Zn<sub>4</sub>Cd<sub>12</sub>OTe<sub>15</sub> (#160)
functional: HSEsol
total magnetic moment: 0.00 μB/formula unit